Calculations on SrMgCo(PO4)2 in #2 with r2SCAN+U yield a ⟨q_Bader⟩(Sr) of 1.71 e, a ⟨q_Bader⟩(Mg) of 1.78 e, a ⟨q_Bader⟩(Co) of 1.44 e, a ⟨q_Bader⟩(P) of 3.87 e and a ⟨q_Bader⟩(O) of -1.58 e. With r2SCAN with HSE06 band edges, we obtain for a missing Ga atom in strontium gallate (SrGa2O4) in #4 (site 2a at 0.29 0.33 0.81) an emission bandwidth at 300 K for electron capture by a center of charge 0 of 0.68 eV. With DFT-r2SCAN, we obtain for WC-type ZrSe in P-6m2 a lowest q = 0 optical phonon frequency ν_opt (minus sign if imaginary) of 227.2 cm⁻¹. With DFT-r2SCAN, we obtain for Ag3PbBr2F6 in #12 a plasma frequency of 1.25 eV, a Fermi-surface rms average of v_F of 1.77 ×10⁵ m/s, a resistivity–mean free path product (ρλ) of 58.1 ×10⁻¹⁶ Ω m², a minimum plasma frequency of 0.85 eV, a highest plasma frequency ω_p in any direction of 1.61 eV and a ρλ product along the best axis of 37.9 ×10⁻¹⁶ Ω m². Calculations on C18H12Br2S4 in #14 with DFT-HSE06 yield a theoretical band gap E_g of 2.24 eV. Calculations on Gd5AgS8 in I-4 with DFT-r2SCAN yield a saturation magnetisation μ_0M_s of 0.27 T. With DFT-r2SCAN, we obtain for Pd8Ge in #139 a C11 of 263 GPa, a C12 of 119 GPa, a C13 of 171 GPa, a C33 of 202 GPa, a C44 of 59.3 GPa and a C66 of 5.3 GPa. Calculations on a MoTeSe/SnS2 heterobilayer with r2SCAN+rVV10 yield a binding energy per unit area of 14.90 meV/Å², an interface spacing of 3.429 Å and an interface dipole of 0.009 eV. With DFT-r2SCAN, we obtain for Au2PbSb in #187 a cell volume per atom of 24.6 Å³/atom. With HSE06 + spin-orbit coupling, we obtain for p-type carriers in cesium zirconate (Cs2ZrO3) in #63 a Seebeck coefficient (1e+18 cm⁻³ doping, 300 K) of 744 uV/K, a Seebeck coefficient (1e+19 cm⁻³ doping, 300 K) of 546 uV/K, a Seebeck coefficient (1e+20 cm⁻³ doping, 300 K) of 351 uV/K and a Seebeck coefficient (1e+21 cm⁻³ doping, 300 K) of 174 uV/K. With DFT-HSE06, we obtain for La2Ag2SnSi in #156 a theoretical band gap E_g of 0.00 eV. With DFT-r2SCAN, we obtain for SrNi in Cmcm a spectral reflectance R(λ) at 450 nm of 51 %, a spectral reflectance R(λ) at 550 nm of 47 %, a spectral reflectance R(λ) at 633 nm of 46 % and a spectral reflectance R(λ) at 650 nm of 46 %. Calculations on CaAc2Si2 in P4/mbm with DFT-r2SCAN yield a mean ε2 over 800–2500 nm (interband only, no Drude term) of 14. With r2SCAN+U shifted to the HSE06 gap, we obtain for Li4Mn3FeO8 in #166 a static refractive index n(0) of 2.34, an electronic dielectric constant of 5.47, an index of refraction n for 589 nm light of 3.56, a long-wavelength birefringence of 0.272, a Δn(589 nm) of 0.282 and a threshold energy for direct absorption of 1 per micrometer of 2.08 eV. With DFT-r2SCAN, we obtain for NdTb in #194 (remark: 4f moments left out; the magnetic order is undecided) a magnetic moment per atom of 0.00 μB per atom. Calculations on PbHg2S2I2 in #127 with r2SCAN+rVV10 yield an electron effective mass m* of 0.31 m₀. Calculations on CsK4Cl5 in #71 with DFT-PBEsol yield a lowest q = 0 optical phonon frequency ν_opt (minus sign if imaginary) of 39.54 cm⁻¹, a ⟨ε_∞⟩ of 2.415 and a directionally averaged long-wavelength refractive index of 1.554. Calculations on Ca3Al2GaSi2TaO14 in #5 with DFT-PBEsol yield a ⟨ε_∞⟩ of 3.404 and a directionally averaged long-wavelength refractive index of 1.845. Calculations on β-LiSn in I41/amd with DFT-r2SCAN yield a Δ_SC of 0.068 meV, a superconducting London penetration depth of 49 nm, a coherence length ξ of 1900 nm, a Sommerfeld constant γ including the electron-phonon factor (1 + λ) of 1.6 mJ/(K² mol of formula units), a total DOS at the Fermi level (both spins) of 0.23 per eV per atom and a free-carrier plasma frequency of 4.9 eV. With r2SCAN+rVV10, we obtain for K4AmP2S8 in #72 an electron occupation of the 3p subshell per sulfur atom of 4.7 and an occupied S 3p band centre relative to the VBM of -4.18 eV. With DFT-r2SCAN, we obtain for ZrTiO4 in Cmmm an electron occupation of the 4d subshell per zirconium atom of 1.7, an occupied Zr 4d band centre relative to the VBM of -3.57 eV, an electron occupation of the 3d subshell per titanium atom of 1.9, an occupied Ti 3d band centre relative to the VBM of -3.46 eV, an electron occupation of the 2p subshell per oxygen atom of 4.9 and an occupied O 2p band centre relative to the VBM of -2.55 eV. With DFT-r2SCAN, we obtain for Tm2Al3 in #43 a K_0 of 79 GPa. Calculations on rubidium hexafluorosilicate (Rb2SiF6) in #186 with DFT-r2SCAN yield a theoretical E_g (direct) of 8.31 eV. With DFT-r2SCAN, we obtain for SrAu2Ga in #62 a CIELAB lightness L* of 79, a CIE a* of 2, a colour coordinate b* of -1 and a C*_ab of 2. With r2SCAN+U, we obtain for vanadium(III) sulfate (V2(SO4)3) in #15 a vibrational free energy at 50 K of 97 meV per atom, a vibrational free energy at 100 K of 96 meV per atom, a vibrational free energy at 200 K of 88 meV per atom, a vibrational free energy at 298 K of 75 meV per atom, a vibrational free energy at 600 K of 4 meV per atom and a vibrational free energy at 1000 K of -140 meV per atom. With DFT-r2SCAN, we obtain for Hf3Pt2Si3 in #63 a CIELAB lightness L* of 74, a CIE a* of 1, a colour coordinate b* of 1 and a C*_ab of 2. With r2SCAN+U, we obtain for Ca2CoPtO6 in #2 an electric field gradient V_zz at Ca of -3.04 ×10²¹ V/m², a calcium electric field gradient (EFG) asymmetry parameter of 0.39, a Ca quadrupolar coupling constant C_Q (absolute value) of 3.00 MHz, a highest-frequency Ca NQR line of 0.633 MHz, an electric field gradient V_zz at Co of 15.5 ×10²¹ V/m² and a cobalt electric field gradient (EFG) asymmetry parameter of 0.04. With DFT-HSE06, we obtain for Fe2Pt3Co2 in #12 (remark: doubtful: the cell isn't fully relaxed) a cell volume per atom of 14.0 Å³/atom. Calculations on WMoSSe2Te in #156 (+1% biaxial strain in the (0001) plane) with PET-MAD-S 1.6+D3(BJ) (machine-learned potential) yield a cell volume per atom of 21.4 Å³/atom. With DFT-r2SCAN, we obtain for silver metasilicate (Ag2SiO3) in #19 an average QTAIM atomic volume of Ag of 18.4 Å³, an average QTAIM atomic volume of Si of 2.8 Å³ and an average QTAIM atomic volume of O of 13.6 Å³. With DFT-r2SCAN, we obtain for MgGeB2O6 in C2/c a C44 of 135 GPa, a C55 of 124 GPa, a C66 of 147 GPa, a C15 of 37.9 GPa, a C25 of -13.9 GPa and a C35 of 29.0 GPa. With DFT-r2SCAN, we obtain for Ba2ZnWO6 in Fm-3m an electric field gradient V_zz at Ba of 0.00 ×10²¹ V/m², an electric field gradient V_zz at Zn of 0.00 ×10²¹ V/m², an electric field gradient V_zz at W of 0.00 ×10²¹ V/m², an electric field gradient V_zz at O of 3.11 ×10²¹ V/m², an oxygen electric field gradient (EFG) asymmetry parameter of 0.00 and an O quadrupolar coupling constant C_Q (absolute value) of 1.92 MHz.